Computed values

Within r²SCAN, Ca1 Mn1 O1 S1 (#186) is found to have a Mn–O nearest-neighbor distance of 1.93 Å, a Ca–O nearest-neighbor distance of 2.30 Å and a Mn–S nearest-neighbor distance of 2.41 Å.
Fr$_2$V$_3$O$_8$ (francium vanadium oxide) (#100) was studied in r2SCAN+U, where its V–O nearest-neighbor distance equals 1.60 Å and its Fr–O nearest-neighbor distance equals 3.01 Å.
Within r²SCAN, Ge2 K2 Mg2 O7 (#162) is found to have a Ge–O nearest-neighbor distance of 1.75 Å, a Mg–O nearest-neighbor distance of 2.11 Å and a K–O nearest-neighbor distance of 2.80 Å.
Within r2SCAN+U, Mg$_{14}$MnFeO$_{16}$ (magnesium manganese iron oxide) (#123) is found to have a Mg–O nearest-neighbor distance of 2.06 Å, a Fe–O nearest-neighbor distance of 2.11 Å and a Mn–O nearest-neighbor distance of 2.11 Å.
Within r²SCAN, MnNiRh2 (P4/mmm) is found to have a Mn–Rh nearest-neighbor distance of 2.61 Å and a Ni–Rh nearest-neighbor distance of 2.61 Å.
Within r2SCAN+rVV10, C$_7$H$_{11}$NO$_8$Sr (#2) is found to have an O–H nearest-neighbor distance of 0.97 Å, a C–H nearest-neighbor distance of 1.08 Å, a C–O nearest-neighbor distance of 1.25 Å, a C–N nearest-neighbor distance of 1.33 Å, a NN C–C separation of 1.39 Å and a Sr–O nearest-neighbor distance of 2.56 Å.
Within r²SCAN, intermetallic SrCo$_2$Ga$_2$ (#139) is found to have a Co–Ga nearest-neighbor distance of 2.36 Å and a Sr–Co nearest-neighbor distance of 3.32 Å.
intermetallic Fe$_2$Pd$_8$Pt (#12) was studied in r²SCAN, where its Fe–Pd nearest-neighbor distance equals 2.62 Å and its Pd–Pt nearest-neighbor distance equals 2.71 Å.
Within r²SCAN, intermetallic Ca$_6$ZnGa$_5$ (#65) is found to have a Ca–Ga nearest-neighbor distance of 3.14 Å and a Ca–Zn nearest-neighbor distance of 3.16 Å.
Within r²SCAN, intermetallic Mn$_2$Co$_3$IrAl$_2$ (#115) is found to have a Mn–Co nearest-neighbor distance of 2.46 Å, a Co–Al nearest-neighbor distance of 2.47 Å and an Ir–Al nearest-neighbor distance of 2.53 Å.
K$_2$LiTaO$_4$ (potassium lithium tantalum oxide) (#82) was studied in r²SCAN, where its Ta–O nearest-neighbor distance equals 1.86 Å, its Li–O nearest-neighbor distance equals 1.99 Å and its K–O nearest-neighbor distance equals 2.64 Å.
Within r2SCAN+rVV10, H2 K1 N1 (#11) is found to have a N–H nearest-neighbor distance of 1.02 Å and a K–N nearest-neighbor distance of 2.78 Å.
BiNiPaO6 (P312) was studied in r2SCAN+U, where its Ni–O nearest-neighbor distance equals 2.08 Å, its Bi–O nearest-neighbor distance equals 2.10 Å and its Pa–O nearest-neighbor distance equals 2.20 Å.
Within r²SCAN, La$_7$Ag$_2$Te$_2$ (lanthanum silver telluride) (#44) is found to have a La–Ag nearest-neighbor distance of 3.09 Å and a La–Te nearest-neighbor distance of 3.30 Å.
Within r²SCAN, Na$_2$Ru$_2$O$_7$ (sodium ruthenium oxide) (#12) is found to have a Ru–O nearest-neighbor distance of 1.74 Å and a Na–O nearest-neighbor distance of 2.30 Å.
LaNi2Pd3 (P6/mmm) was studied in r²SCAN, where its Ni–Pd nearest-neighbor distance equals 2.56 Å and its La–Ni nearest-neighbor distance equals 3.08 Å.